{"compound": "Ba3BeO4", "space_group": "R-3c", "method": "r2SCAN, of the electrons alone, at long wavelengths", "refractive index": 1.928, "birefringence": 0.022}
{"compound": "YAG (Y3Al5O12)", "space_group": "Ia-3d", "method": "PBE+D3", "remark": "of the electrons alone, at long wavelengths", "refractive index": 1.90, "birefringence": 0.000, "experimental value": "refractive index = 1.829 (garnet)"}